First-principles data

Crystal & Symmetry & Theory & Remark & r2SCAN dissociative adsorption energy of NH3 (adjacent fragments) [eV] \\
\hline
(100) monoclinic Mo6Fe3NiN2 surface & P21 & r²SCAN & on (100), N next to Mo, H to Fe and Mo & -2.84 \\